Mg<sub>3</sub>NSb in #221 | DFT-LDA | conventional cell volume: 78.81 Å³ | number of atoms in the cell: 5
Al<sub>4</sub>Co<sub>2</sub>FeMn in #44 | DFT (r2SCAN) | conventional cell volume (Z = 2): 197.6 Å³